DFT results

Crystal; Space group; Functional; Bulk modulus [GPa]
BaSrHfZrO6; F-43m, No. 216; r2SCAN meta-GGA; 161